First-principles data

DFT (r2SCAN) predicts that InF3 (R-3c) (-2% biaxial strain in the (0001) plane) has a mean distance to the closest neighbouring atom of 2.082 Å, a shortest bond length from F to its first coordination sphere of 2.082 Å, a longest F–X distance (X = first-shell neighbor) of 2.082 Å and a strain component in the direction normal to (0001) of 1.419 %. hybrid DFT (HSE06) predicts that the (11-20) surface of CaLaPTe (R3m) (19.5 Å film) has a mean distance to the closest neighbouring atom of 2.954 Å, a slab thickness between the outermost nuclei of 17.85 Å and a minimum distance between any two atoms of 2.763 Å. DFT-PBEsol predicts that the BiCoCuIn(110) surface (Pmc2_1) (12.9 Å thick layer) has a mean distance to the closest neighbouring atom of 2.548 Å, a slab thickness between the outermost nuclei of 12.21 Å and a minimum distance between any two atoms of 2.439 Å. DFT-PBEsol gives Mn2NbS4 (C2/m) (cell parameters taken from Mn2VS4) a mean distance to the closest neighbouring atom of 2.266 Å and an average Nb-site bond length (6 nearest neighbors) of 2.415 Å. hybrid DFT (HSE06) gives the LiNa3O5W(010) surface (P-1) (11.4 Å thick layer) a mean distance to the closest neighbouring atom of 1.982 Å, a slab thickness between the outermost nuclei of 10.55 Å and a minimum distance between any two atoms of 1.792 Å. DFT (r2SCAN) gives the (001) surface of CaPd4Ge2 (P42/mnm) (7.7 Å film) a mean distance to the closest neighbouring atom of 2.552 Å, a slab thickness between the outermost nuclei of 5.833 Å and a minimum distance between any two atoms of 2.440 Å. DFT (r2SCAN) predicts that La5PSb4 (I4/mmm) (+3.6% biaxial strain in the (001) plane, other dimensions held) has a mean distance to the closest neighbouring atom of 3.174 Å, a shortest bond length from P to its first coordination sphere of 3.024 Å and a longest P–X distance (X = first-shell neighbor) of 3.356 Å. DFT (r2SCAN) gives AlSc3 (Pm-3m) (cell parameters taken from Sc3Sn) a mean distance to the closest neighbouring atom of 3.188 Å and an average Al-site bond length (12 nearest neighbors) of 3.188 Å.